Mg7La2 [R-3m, rhombohedral] was studied in r2SCAN, where its ε2 at 3 eV excluding the intraband (Drude) term equals 9.9 and its ε2 at 5 eV excluding the intraband (Drude) term equals 2.7.

Within r2SCAN+rVV10, PaCsSb2 [R-3m, rhombohedral] is found to have an occupied Sb 5s band centre relative to the VBM of -7.97 eV, an electron occupation of the 5p subshell per antimony atom of 3.7 and an occupied Sb 5p band centre relative to the VBM of -1.18 eV.

193Ir Mössbauer spectroscopy of Ir5Sr2B4 [Fmmm, orthorhombic] was studied in r2SCAN, where its average isomer shift relative to Ir metal equals 0.25 mm/s.

TaSeBr [C2/m, monoclinic] was studied in PBEsol, where its logarithmic average phonon frequency ω_log equals 5.0 meV, its intrinsic London penetration depth equals 161 nm, its superconducting coherence length in the clean limit equals 128 nm, its superconducting gap variation over the Fermi surface equals 225 % and its twice the first moment of the Eliashberg function α²F(ω) equals 58 meV².

Within r2SCAN, Ag2LaF8 [I422, tetragonal] (remark: has imaginary modes; may be too low, without LO-TO splitting) is found to have an ω_max of 562 cm⁻¹.

Hf5GaSb3 [P63/mcm] was studied in r2SCAN, where its ε′(633 nm) equals -1.6 and its imaginary permittivity ε″ at 633 nm equals 22.

Within r2SCAN+U, AlGaNiO4 [Imma, orthorhombic] (T = 600 K) is found to have a size of cubic forces relative to harmonic forces in per cent for classical thermal motion of 20, a four-phonon scattering as a percentage of all scattering of heat-carrying phonons of 5 and a Wigner coherence term as a percentage of total κL of 4.

Within HSEsol, the (111) surface of Cs2BiF6 [Fm-3m] (10.7 Å film) is found to have a workfunction of 5.9 eV.

Pt3IrBa2Ge4 [P-4m2, tetragonal] was studied in r2SCAN, where its electron occupation of the 5p subshell per barium atom equals 6.0, its barycentre of the filled part of the Ba 5p band referenced to the Fermi energy equals -13.15 eV, its electron occupation of the 5d subshell per iridium atom equals 8.2, its barycentre of the filled part of the Ir 5d band referenced to the Fermi energy equals -2.84 eV, its electron occupation of the 5d subshell per platinum atom equals 9.0 and its barycentre of the filled part of the Pt 5d band referenced to the Fermi energy equals -3.64 eV.

Ta5VSe4 [Cmmm] was studied in vdW-DF-C09 (remark: doubtful: it includes the strain energy of another functional's geometry), where its energy relative to the composition-weighted average of Ta3Se2 and V3Se2 in their I4/mmm forms equals 9.627 meV per atom.

Within r2SCAN, the (101) surface of In3MgSr [I-4m2, tetragonal] (Mg-terminated, with In beneath and, on the other side, Sr-terminated, with In beneath) is found to have an average surface formation energy of 0.75 J/m² and a mean tensile surface stress averaged over in-plane directions of 0.8 N/m.

Within r2SCAN, AgPdHfSi2 [I-4m2, tetragonal] (using the HfPdCuSi2 cell parameters) is found to have a theoretical Eg of 0.0 eV.